Q: What does DFT-PBEsol give for Nb7Mo (Pm-3)?
A: The unit cell volume (8 atoms) is 140.1 Å³.

Q: What does DFT-PBEsol give for NaCd2GaSeS3 (Cm)?
A: The unit cell volume (Z = 2) is 393.4 Å³.

Q: What does PET-OMat-S (machine-learned potential) give for GaAl2P3 (P3m1)?
A: The unit cell volume (Z = 1) is 125.3 Å³.

Task: estimate the DFT (LDA) result for tetragonal GeS2 (I-42d).
Answer: unit cell volume (12 atoms) 263.7 Å³ and volume per atom 21.97 Å³

Q: What does DFT-r2SCAN give for KCuGaF6 (C2)?
A: The unit cell volume is 270.6 Å³ and the number of atoms in the cell is 18.

Q: What does PET-OMat-S+D3(BJ) (machine-learned potential) give for Co4Sb3AsS4 (R3)?
A: The unit cell volume (hexagonal axes, 36 atoms) is 558.4 Å³.

Q: What does rigid-ion Morse (force field) give for ZrSiO4 (I-4m2) (remark: doubtful: it relaxed to a cell whose proportions differ from the given one's by over 8%)?
A: The unit cell volume (12 atoms) is 140.9 Å³.

Task: estimate the HSE06+D3(BJ) result for C2H9N11O8 (C2/c).
Answer: unit cell volume (120 atoms) 1120 Å³

Q: What does PET-OMat-S (machine-learned potential) give for Ag4In3Sn3 (P3m1)?
A: The unit cell volume (10 atoms) is 248.7 Å³.

Task: estimate the DFT-PBEsol result for HfSnO4 (P2_1/m).
Answer: unit cell volume 140.2 Å³ and number of atoms in the cell 12

Q: What does PBE+U give for V3As2O8 (P-1)?
A: The unit cell volume (Z = 1) is 156.9 Å³.

Q: What does DFT-PBEsol give for Na2Bi2O2SSe (P4mm)?
A: The unit cell volume (8 atoms) is 150.6 Å³.